First-principles data

Pb2CdTeO6 (space group R-3, No. 148)
functional: r²SCAN
unit cell volume (hexagonal axes): 423.6 Å³
number of formula units Z: 3
volume per atom: 14.12 Å³

Ag3Au (space group P-3m1, No. 164)
functional: GGA-PBEsol
unit cell volume: 67.65 Å³
number of atoms in the cell: 4

Ba2HgO2I2 (space group C2/m, No. 12)
functional: r2SCAN+rVV10
unit cell volume: 401.9 Å³
number of formula units Z: 2

Ga3PAs2 (space group Imm2, No. 44)
functional: GFN1-xTB (tight binding)
unit cell volume (Z = 2): 281.7 Å³

YMg2Rh3 (space group P-3m1, No. 164)
functional: r²SCAN
unit cell volume: 98.88 Å³
number of formula units Z: 1
volume per atom: 16.48 Å³

Li2TiCrS4 (space group P2/m)
functional: r²SCAN
unit cell volume: 130.0 Å³
number of formula units Z: 1

Ti3NiN (space group Cmcm, No. 63)
functional: r²SCAN
unit cell volume: 253.4 Å³
number of atoms in the cell: 20

CsBeVTe3 (space group P2_1/m, No. 11)
functional: r2SCAN+rVV10
unit cell volume: 374.5 Å³
number of formula units Z: 2
volume per atom: 31.21 Å³

InAlTe2 (space group I4/mcm, No. 140)
functional: r²SCAN
unit cell volume: 514.5 Å³
number of atoms in the cell: 16

SbAs (space group R3m)
functional: BLYP
remark: it relaxed far from the starting structure
unit cell volume (hexagonal axes, 6 atoms): 436.0 Å³
volume per atom: 72.66 Å³

K3BP2 (space group Immm)
functional: r2SCAN+rVV10
unit cell volume (Z = 2): 346.7 Å³
volume per atom: 28.89 Å³

Al3GaGe4Se4 (space group C2/m, No. 12)
functional: r2SCAN+D3(BJ)
unit cell volume: 1159 Å³
number of formula units Z: 4